- monoclinic SnGe11 (Pm), Sb_Ge (site 1 of 11), 1-in-44 replacement: DFT-PBEsol (remark: doubtful) substitution energy 0.53 eV
- tetragonal Mg2YPt9 (P4/mmm), Cu_Mg, 1-in-4 replacement: AM05 (remark: doubtful: it includes the strain energy of another functional's geometry) substitution energy 2.06 eV
- pseudobrookite-type Al2TiO5, Sb_Ti, 1-in-6 replacement: DFT-HSE06 (remark: doubtful: it includes the strain energy of another functional's geometry) substitution energy 7.59 eV
- trigonal Zr8Al4CN3 (P-3m1), P_N (site 2 of 2), 1-in-9 replacement: SevenNet-0 (machine-learned potential) substitution energy 1.69 eV
- 4H(a)-TaSe2, Mg_Ta (site 3 of 3), 1-in-16 replacement: optPBE-vdW (remark: doubtful: it includes the strain energy of another functional's geometry) substitution energy 1.17 eV
- orthorhombic WP, Cd_W, 1-in-16 replacement: DFT-PBEsol substitution energy 2.56 eV
- cubic Gd3Cu3Sb4 (I-43d), Sn_Sb, 1-in-16 replacement: DFT-PBEsol substitution energy 0.72 eV
- rhombohedral Ba2Pd6BAs (R-3m), P_B, 1-in-4 replacement: DFT-HSE06 substitution energy -1.45 eV
- L12 Ni3Fe (Pm-3m), Pt substituting for Ni, 1 in 24: DFT-PBEsol substitution energy -0.15 eV
- tetragonal Ba2SrCa (P4mm), Mg_Ba (next to 8 Ba, 4 Ca and 2 Sr), 1-in-16 replacement: BLYP (remark: doubtful: it includes the strain energy of another functional's geometry) substitution energy 0.17 eV
- monoclinic ScIn2Hf4N7 (C2/m), Ge_In, 1-in-4 replacement: DFT-PBEsol substitution energy 0.24 eV
- CrB-type NiB, As_Ni, 1-in-12 replacement: DFT-r2SCAN substitution energy 5.17 eV